First-principles data

Na2ZnGeO4 (space group Pc), at 600 K | r2SCAN meta-GGA | phononic part of the thermal conductivity for heat flow along the crystallographic a axis 3.3 W m-1 K-1 | phonon thermal conductivity along b 2.6 W m-1 K-1 | lattice thermal conductivity along the c axis 3.6 W m-1 K-1